DFT results

Calculations on monoclinic GaBiCa2O6 (P2_1/c, #14) (600 K) with r2SCAN yield a frequency below which heat is carried in 100 nm grains (50%) of 74 cm-1 and a frequency below which heat is carried in 100 nm grains (90%) of 294 cm-1.

Calculations on a (100) slab of monoclinic Zn4MgY2 (C2/m, #12) (terminated by half a plane of Mg over Zn) with r2SCAN yield a work function of 3.73 eV.

Calculations on a hole trapped by its own lattice distortion in tetragonal Hf2ON2 (I4/mmm, #139) with r2SCAN (remark: no self-trapped carrier was found) yield a trapping energy of 0.00 eV.

Calculations on tetragonal InTiHf2B (P4/mmm, #123) with r2SCAN yield a colour CIELAB (L*) of 76, a colour CIELAB (a*) of -3, a colour CIELAB (b*) of -3 and a colour CIELAB (C*) of 4.

With r2SCAN, we obtain for orthorhombic Mn5As4 (Cmc2_1, #36) a density of 6.13 g/cm³, an energy above competing phases of 22 meV/atom, a cohesive energy of 3.48 eV/atom and a states at Fermi level of 0.35 per eV per atom.

Calculations on orthorhombic PaAgFrSe3 (Cmcm, #63) with r²SCAN+rVV10 yield a nearest neighbours (Ag–Se) of 2.61 Å, a nearest neighbours (Pa–Se) of 2.90 Å and a nearest neighbours (Fr–Se) of 3.67 Å.

With LDA, we obtain for monoclinic Rb2SiGeH6 (Pm, #6) a bulk modulus of 17 GPa.

Calculations on a fluorine atom occupying an oxygen lattice site (FO) in PX-phase lead titanate (Wyckoff site 8h, x = 0.26, y = 0.55, z = 0) with r²SCAN with HSE06 band edges (remark: further charges may be stable) yield an emission width at 300 K (hole capture at charge 0) of 0.61 eV.

With r²SCAN+rVV10 with HSE06 band edges, we obtain for a hydrogen vacancy (VH) in tetragonal Be(H2PO2)2 (beryllium hypophosphite) (P4_12_12, #92) (8b site (0.01, 0.16, 0.19)) a transition level above valence band (+1/-1) of 4.00 eV and a transition level below conduction band (+1/-1) of 3.52 eV.

Calculations on Sr2Pt3O8 (R-3m) (at 600 K) with r2SCAN yield a lattice thermal conductivity of 9.6 W/(m K), an isotopically pure lattice thermal conductivity of 9.6 W/(m K), a lattice thermal conductivity in 100 nm grains of 6.2 W/(m K), a lattice thermal diffusivity of 3.6 mm²/s, an isochoric heat capacity of 2.68 MJ/(m³ K) and a heat capacity weighted anharmonic linewidth percent of frequency of 1.5.

Calculations on orthorhombic Na2Si2Se5 (Cmcm, #63) with r²SCAN+rVV10 yield a mean Bader basin volume (Na) of 11.0 Å³, a mean Bader basin volume (Si) of 8.2 Å³ and a mean Bader basin volume (Se) of 39.6 Å³.

Calculations on Sr3CoRuO6 (C2/c) with r²SCAN+U yield a net magnetic moment of 0.00 μB/atom.

With PBEsol, we obtain for tetragonal Al2ScSi (I-4m2, #119) a lowest optical phonon at the zone centre (negative if imaginary) of 141.2 cm⁻¹, a resistivity from phonons at 300 K (in the basal plane) of 12.65 μΩ cm, a resistivity from phonons at 300 K (along c) of 13.39 μΩ cm, an electron-phonon coupling constant λ of 0.298 and an electrons' mean free path at 300 K of 11.42 nm.

With r2SCAN, we obtain for tetragonal Mo2NbTi (P4/mmm, #123) an absorption of a small sphere in water (400 to 700 nm) of 12 μm²/μm³ and an absorption of a small sphere in water (700 to 1350 nm) of 3.9 μm²/μm³.

Calculations on p-type conduction in luzonite-type GaIn3As4 (P-43m, #215) with r²SCAN+SOC (remark: The undoped crystal's own electrons and holes change the coefficient by 10 μV/K or more up to 10¹⁸ per cm³ at 300 K, up to 10¹⁹ at 600 K and up to 10¹⁹ at 900 K, and the second set's often at heavier doping and lower temperature too. Those values, of which some even have their sign reversed, hang on the gap, and on giving electrons and holes the same relaxation time. r2SCAN usually makes a gap too narrow. HSE06 gives these bands a gap of 0.48 eV) yield a highest power factor over relaxation time (300 K) of 8.3 ×10¹⁰ W/(m K² s), a highest power factor over relaxation time (600 K) of 30 ×10¹⁰ W/(m K² s) and a highest power factor over relaxation time (900 K) of 60 ×10¹⁰ W/(m K² s).

Calculations on rhombohedral ErNaO2 (R-3m, #166) (300 K) with r2SCAN yield a median free path (heat carriers) of 33 nm, a median speed (heat carriers) of 3.1 km/s and a median lifetime (heat carriers) of 9.4 ps.

With r2SCAN, we obtain for CaCoRhP2 (I-4m2) a net magnetic moment of 0.00 μB/atom.

With r²SCAN with HSE06 band edges, we obtain for the lithium interstitial (Li_i) in orthorhombic Mo2O11P2 (Pnma, #62) (growth conditions most conducive to defect formation) (remark: further charges may be stable) a formation energy with Fermi level in mid gap of -0.12 eV.

With r²SCAN+rVV10, we obtain for rhombohedral MoZrAlS5 (R3m, #160) a volume of 19.6 Å³/atom.

Calculations on the (10-14) surface of FeGaF6 (R-3) (ending in 2 F over FeGaF2, from the bulk band edges) with HSE06 yield a surface electron affinity of 7.18 eV.

Calculations on CdSb-type zinc monoarsenide with r²SCAN+SOC (remark: The undoped crystal's own electrons and holes change the coefficient by 10 μV/K or more up to 10¹⁸ per cm³ at 600 K and up to 10¹⁹ at 900 K, and the second set's often at heavier doping and lower temperature too. Those values hang on the gap, and on giving electrons and holes the same relaxation time. r2SCAN usually makes a gap too narrow. HSE06 gives these bands a gap of 0.90 eV) yield a undoped carriers of each sign (300 K) of 9.4e+13 per cm³, a undoped carriers of each sign (600 K) of 1.1e+17 per cm³ and a undoped carriers of each sign (900 K) of 1.6e+18 per cm³.

Calculations on α-quartz-type gallium arsenate with revPBE yield a formation energy of -1.35 eV/atom. In experiments on it, the formation enthalpy is -240.6 kcal/mol, or -1.739 eV/atom (298 K).

Calculations on tetragonal In2GeAs (P-4m2, #115) with r2SCAN yield a root-mean-square Fermi velocity of 7.51 10⁵ m/s, a plasma frequency along a of 4.39 eV, a plasma frequency along b of 4.39 eV and a plasma frequency along c of 2.45 eV.

With HSE06, we obtain for the hydrogen interstitial (H_i) in α-quartz-type aluminum phosphate a transition level above valence band (+1/-1) of 4.97 eV and a transition level below conduction band (+1/-1) of 2.74 eV.